{"compound": "intermetallic La₂Ag₃Ga", "space_group": "Pmm2", "method": "DFT (r2SCAN)", "remark": "metallic, and in good metals electrons carry most of the heat", "bulk/shear modulus ratio": 2.82, "longitudinal sound velocity vL [km s⁻¹]": 3.42, "transverse elastic wave velocity vt [km s⁻¹]": 1.68, "mean sound velocity vm [km s⁻¹]": 1.89, "θD [K]": 194, "κL,min [W/m·K]": 0.45}
{"compound": "ordered Mg₀.₅Zn₀.₅SnAs₂", "space_group": "I4̄", "method": "r2SCAN+rVV10", "bulk/shear modulus ratio": 2.05, "longitudinal sound velocity vL [km s⁻¹]": 4.44, "transverse elastic wave velocity vt [km s⁻¹]": 2.42, "mean sound velocity vm [km s⁻¹]": 2.70, "θD [K]": 270, "κL,min [W/m·K]": 0.59}
{"compound": "intermetallic Sr₄Ag₃Ga", "space_group": "Pmm2", "method": "DFT (r2SCAN)", "remark": "metallic, and in good metals electrons carry most of the heat", "bulk/shear modulus ratio": 2.20, "longitudinal sound velocity vL [km s⁻¹]": 3.13, "transverse elastic wave velocity vt [km s⁻¹]": 1.66, "mean sound velocity vm [km s⁻¹]": 1.86, "θD [K]": 175, "κL,min [W/m·K]": 0.36}
{"compound": "intermetallic Zr₄Au₂In₅", "space_group": "P2/m", "method": "DFT (r2SCAN)", "remark": "metallic, and in good metals electrons carry most of the heat", "bulk/shear modulus ratio": 1.95, "longitudinal sound velocity vL [km s⁻¹]": 4.30, "transverse elastic wave velocity vt [km s⁻¹]": 2.37, "mean sound velocity vm [km s⁻¹]": 2.65, "θD [K]": 284, "κL,min [W/m·K]": 0.65}
{"compound": "PdPt6Cu", "space_group": "P4/mmm", "method": "DFT (r2SCAN)", "remark": "metallic, and in good metals electrons carry most of the heat", "bulk/shear modulus ratio": 3.18, "longitudinal sound velocity vL [km s⁻¹]": 4.33, "transverse elastic wave velocity vt [km s⁻¹]": 2.04, "mean sound velocity vm [km s⁻¹]": 2.29, "θD [K]": 278, "κL,min [W/m·K]": 0.78}
{"compound": "intermetallic RhCu₄Zn₅", "space_group": "P4/mmm", "method": "DFT (r2SCAN)", "remark": "metallic, and in good metals electrons carry most of the heat", "bulk/shear modulus ratio": 2.91, "longitudinal sound velocity vL [km s⁻¹]": 4.83, "transverse elastic wave velocity vt [km s⁻¹]": 2.35, "mean sound velocity vm [km s⁻¹]": 2.64, "θD [K]": 337, "κL,min [W/m·K]": 0.98}
{"compound": "C₉H₁₄Br₅Cu₂N", "space_group": "P1̄", "method": "r2SCAN+rVV10", "bulk/shear modulus ratio": 2.48, "longitudinal sound velocity vL [km s⁻¹]": 2.68, "transverse elastic wave velocity vt [km s⁻¹]": 1.37, "mean sound velocity vm [km s⁻¹]": 1.54, "θD [K]": 195, "κL,min [W/m·K]": 0.55}
{"compound": "intermetallic Co₂Rh₂IrPt₂", "space_group": "C2/m", "method": "DFT (r2SCAN)", "remark": "metallic, and in good metals electrons carry most of the heat", "bulk/shear modulus ratio": 2.34, "longitudinal sound velocity vL [km s⁻¹]": 4.97, "transverse elastic wave velocity vt [km s⁻¹]": 2.59, "mean sound velocity vm [km s⁻¹]": 2.90, "θD [K]": 361, "κL,min [W/m·K]": 0.99}
{"compound": "lanthanum iridium oxide LaIrO₃", "space_group": "Pnma", "method": "DFT (r2SCAN)", "bulk/shear modulus ratio": 3.69, "longitudinal sound velocity vL [km s⁻¹]": 5.27, "transverse elastic wave velocity vt [km s⁻¹]": 2.35, "mean sound velocity vm [km s⁻¹]": 2.65, "θD [K]": 338, "κL,min [W/m·K]": 1.0}
{"compound": "LaNi3AuGa", "space_group": "P2/m", "method": "DFT (r2SCAN)", "remark": "metallic, and in good metals electrons carry most of the heat", "bulk/shear modulus ratio": 2.59, "longitudinal sound velocity vL [km s⁻¹]": 4.45, "transverse elastic wave velocity vt [km s⁻¹]": 2.25, "mean sound velocity vm [km s⁻¹]": 2.52, "θD [K]": 297, "κL,min [W/m·K]": 0.78}
{"compound": "intermetallic Mg₈RhBi₂", "space_group": "C2/m", "method": "DFT (r2SCAN)", "remark": "metallic, and in good metals electrons carry most of the heat", "bulk/shear modulus ratio": 4.19, "longitudinal sound velocity vL [km s⁻¹]": 3.40, "transverse elastic wave velocity vt [km s⁻¹]": 1.45, "mean sound velocity vm [km s⁻¹]": 1.64, "θD [K]": 172, "κL,min [W/m·K]": 0.44}
{"compound": "Y5Ir2Zn", "space_group": "I4/mcm", "method": "DFT (r2SCAN)", "remark": "metallic, and in good metals electrons carry most of the heat", "bulk/shear modulus ratio": 2.76, "longitudinal sound velocity vL [km s⁻¹]": 3.58, "transverse elastic wave velocity vt [km s⁻¹]": 1.77, "mean sound velocity vm [km s⁻¹]": 1.99, "θD [K]": 203, "κL,min [W/m·K]": 0.47}
{"compound": "lithium holmium germanide LiHoGe", "space_group": "P6̄2m", "method": "DFT (r2SCAN)", "remark": "metallic, and in good metals electrons carry most of the heat", "bulk/shear modulus ratio": 1.23, "longitudinal sound velocity vL [km s⁻¹]": 4.50, "transverse elastic wave velocity vt [km s⁻¹]": 2.81, "mean sound velocity vm [km s⁻¹]": 3.09, "θD [K]": 340, "κL,min [W/m·K]": 0.76}
{"compound": "CsC₄O₂N₂H₃S", "space_group": "C2/m", "method": "DFT (r2SCAN)", "bulk/shear modulus ratio": 2.05, "longitudinal sound velocity vL [km s⁻¹]": 3.13, "transverse elastic wave velocity vt [km s⁻¹]": 1.70, "mean sound velocity vm [km s⁻¹]": 1.90, "θD [K]": 234, "κL,min [W/m·K]": 0.62}
{"compound": "Ba2SnSb2", "space_group": "Cmc21", "method": "r2SCAN+rVV10", "bulk/shear modulus ratio": 1.93, "longitudinal sound velocity vL [km s⁻¹]": 3.10, "transverse elastic wave velocity vt [km s⁻¹]": 1.72, "mean sound velocity vm [km s⁻¹]": 1.91, "θD [K]": 170, "κL,min [W/m·K]": 0.32}
{"compound": "C₁₂H₈CdI₂N₂", "space_group": "C2/c", "method": "r2SCAN+rVV10", "bulk/shear modulus ratio": 2.97, "longitudinal sound velocity vL [km s⁻¹]": 2.68, "transverse elastic wave velocity vt [km s⁻¹]": 1.29, "mean sound velocity vm [km s⁻¹]": 1.45, "θD [K]": 182, "κL,min [W/m·K]": 0.52}